Computed values

With r2SCAN meta-GGA, we obtain for MnRu2Ti in P4/mmm a shear modulus of 116 GPa, a Young's modulus of 295 GPa, a Poisson ratio of 0.27, a density of 9.11 g/cm³, a hydrostatic bulk modulus of 218 GPa and a universal anisotropy index of 0.08. Calculations on InO6RhTe in P-31c with r2SCAN meta-GGA yield a shear modulus of 83.2 GPa, a Young's modulus of 216 GPa, a Poisson ratio of 0.30, a density of 6.96 g/cm³, a hydrostatic bulk modulus of 168 GPa and a universal anisotropy index of 0.32.